Computed values

r2SCAN shifted to the HSE06 gap run on ZrCa7N6 [No. 72] finished: zero-frequency electronic refractive index = 2.34, electronic part of the relative permittivity (εel) = 5.47, real refractive index (589 nm) = 2.52, Δn(λ → ∞) = 0.053, optical birefringence at 589 nm = 0.057, photon energy at which the direct absorption coefficient reaches 1 μm⁻¹ = 2.53 eV